First-principles data

Within DFT (r2SCAN), the (001) surface of Mg2C3 in Pnnm (ending in Mg2C3 over Mg2C3) is found to have an E − E_VBM of occupied surface states of 0.43 eV and a mean in-plane tensile surface stress of -0.2 N/m. The (001) surface plane of CuCaF4 in #140 (terminated by half a layer of Cu, with 2 F beneath) was studied in DFT (r2SCAN), where its E − E_VBM of occupied surface states equals 0.42 eV and its mean in-plane tensile surface stress equals -1.7 N/m. The (101) surface plane of LaAgOS (lanthanum silver oxysulfide) in #129 (La-terminated, with AgO beneath) was studied in DFT (r2SCAN), where its E − E_VBM of occupied surface states equals 0.29 eV and its mean in-plane tensile surface stress equals 0.2 N/m. The (011) surface of RbH2PO3 in P21/c (ending in H over H2O4) was studied in DFT (r2SCAN), where its E − E_VBM of occupied surface states equals 0.55 eV and its mean in-plane tensile surface stress equals 0.1 N/m. The (101) surface plane of CaBaO2 in #62 (Ba-terminated, with O and Ba beneath) was studied in DFT (r2SCAN), where its E − E_VBM of occupied surface states equals 0.52 eV, its energy of the lowest unoccupied surface state below the CBM equals 1.84 eV and its mean in-plane tensile surface stress equals -0.7 N/m. The (110) surface plane of VHfO4 in #12 (O-terminated, with O and V beneath) was studied in r²SCAN+U, where its E − E_VBM of occupied surface states equals 0.24 eV and its mean in-plane tensile surface stress equals 2.1 N/m. The (10-1) surface plane of Sr5BaO6 in #12 (Sr5BaO6-terminated, with Sr5BaO6 beneath) was studied in DFT (r2SCAN), where its E − E_VBM of occupied surface states equals 0.16 eV, its energy of the lowest unoccupied surface state below the CBM equals 0.37 eV and its mean in-plane tensile surface stress equals 1.7 N/m. The (11-20) surface plane of Pr3WO9B in #173 (Pr-terminated, with Pr and 2 O beneath) was studied in DFT (r2SCAN) (remark: 4f levels left out), where its E − E_VBM of occupied surface states equals 0.18 eV and its mean in-plane tensile surface stress equals 0.3 N/m.